Calculated properties

hybrid DFT (HSE06) predicts that MnP₂O₈ [C2/c] has a computed band gap of 3.36 eV.

r²SCAN+U gives ZnNiPtO4 [Imma] a Weiss temperature of -7.3 K.

hybrid DFT (HSE06) gives Ag₅Cu (010) [Cm] (film 7.1 angstroms in thickness) a WF of 4.07 eV.

r²SCAN+D4 gives FrCs2I3Br6 [C2/m] (remark: doubtful: it includes the strain energy of another functional's geometry) an E_f of -1.33 eV/atom.

DFT (r2SCAN) predicts that tolovkite (IrSbS) [P2₁3] (remark: signs depend on the cell's orientation) has an ionic contribution to the Pockels coefficient r41 of 0.10 pm/V.

r²SCAN+rVV10 gives BaDyCuTe3 [Cmcm] (at 600 K) a median group velocity of heat-carrying phonons along the direction of highest thermal conductivity of 1.4 km/s and a τ_median of heat carriers along the axis of largest κ of 5.3 ps.

DFT (r2SCAN) gives La₂Rh₃Ir₂B₄ [Fmmm] a reflectance at 450 nm of 43 %, a reflectance at 550 nm of 47 %, a reflectance at 633 nm of 50 % and a reflectance at 650 nm of 51 %.

r²SCAN+rVV10 predicts that CuSI [C2/m] has an average volume per atom of 25.3 Å3/atom.

DFT (r2SCAN) gives CaLuNi₂As₂ [P3̄m1] a near-Fermi-level density of states (DOS, window half-width ≈ 0.2 eV) of 0.407 states/eV per atom, an unscreened plasma energy averaged over polarisation directions of 3.625 eV, a ħω_p,ab of 4.428 eV, an ωp ∥ c of 0.460 eV, an orientation-averaged ρλ product of 23.48 10⁻¹⁶ Ω m² and a basal-plane ρλ of 15.73 10⁻¹⁶ Ω m².

r²SCAN+U predicts that ScWO4 [Cmmm] (at 300 K) has a lattice thermal conductivity of 21 W/m·K, an isotopically pure lattice thermal conductivity of 21 W/m·K, a phonon thermal conductivity κph in grains of size 100 nm of 13 W/m·K, a thermal diffusivity of the lattice of 7.8 mm²/s, a ρc_v of 2.66 MJ/(m³ K) and a heat-capacity-weighted phonon–phonon linewidth in per cent of frequency of 1.6.

DFT (r2SCAN) predicts that BiGaO₂S [P4mm] (remark: signs depend on the cell's orientation) has a Pockels coefficient r51 of 9.28 pm/V, a Pockels coefficient r13 of 5.54 pm/V and a Pockels coefficient r33 of 0.34 pm/V.

hybrid DFT (HSE06) predicts that KCrP₂Se₄S₃ [C2] has a computed min. direct gap of 2.66 eV.

r²SCAN+U gives BaZnFe₆O₁₁ [R3̄m] a barium 5p occupation number per atom of 5.9, an occupied Ba 5p band centre relative to the VBM of -11.46 eV, a zinc 3d occupation number per atom of 9.9, an occupied Zn 3d band centre relative to the VBM of -4.69 eV, an iron 3d occupation number per atom of 5.7 and an occupied Fe 3d band centre relative to the VBM of -5.86 eV.

DFT (r2SCAN) gives Ca2AlTaO6 [P21/c] an electron Fröhlich coupling constant of 3.56, an Eb (electron polaron) of 305 meV, a polaronic electron mass of 3.8 m_e and an average LO phonon energy of 82 meV.

DFT (r2SCAN) gives BaCaPtAs₂ [C2/m] an E_f of -1.14 eV/atom.

DFT (r2SCAN) gives Sr₁₀Si₁₀O [Immm] a G of 35.6 GPa, an E of 86.0 GPa, a negative ratio of transverse to axial strain of 0.21, a ρ of 3.50 g cm⁻³, a modulus of hydrostatic compression of 48.8 GPa and a universal anisotropy of 0.06.

DFT (r2SCAN) gives ordered Ba₀.₅Sr₀.₅AuO₄ [P1] an average volume per atom of 15.3 Å3/atom.

DFT (r2SCAN) predicts that LaAu₂Li₂ [I4/mmm] has an E_f of -0.66 eV/atom.

DFT (r2SCAN) predicts that CuZnCr₄S₈ [F222] has a near-Fermi-level density of states (DOS, window half-width ≈ 0.4 eV) of 0.311 states/eV per atom, a spin polarization near EF of 75.55 % and a max. atomic spin moment ms of 2.851 Bohr magnetons.

DFT (r2SCAN) gives PdGa₃ [Cmcm] a bare conduction-electron plasma energy Ep of 5.86 eV, an unscreened plasma energy (minimum over polarisation directions) of 5.26 eV, a lowest plasmon excitation energy of 14.82 eV, a localised surface plasmon Q factor (−ε1/ε2) for 633 nm light of 0.15, a fraction of incident sunlight absorbed by an opaque specimen of 31 % and a visible transmittance T_vis at a film thickness of 10 nm of 12 %.

DFT (r2SCAN) predicts that BaCaSi [Pnma] has a G of 20 GPa and an E of 51 GPa.

PET-OMat-S (machine-learned potential) gives TiCoPtGa (100) [I4̄m2] (film 5.8 angstroms in thickness) an E_surf of 1.95 J/m².

SevenNet-0 (machine-learned potential) gives CeScSi [I4/mmm] (biaxially strained by -3% in the (001) plane, cell otherwise fixed) (remark: without LO-TO splitting) a highest phonon wavenumber at q = 0 (without LO–TO splitting) of 251 1/cm.

rev-vdW-DF2 predicts that ordered VS₀.₅Se₁.₅ [Pmn2₁] (under biaxial strain of +3% in the (001) plane) (remark: doubtful: the average over energy may be far from the value at the Fermi level itself, and can even change the other way) has a near-Fermi-level density of states (DOS, window half-width ≈ 0.4 eV) of 0.699 states/eV per atom.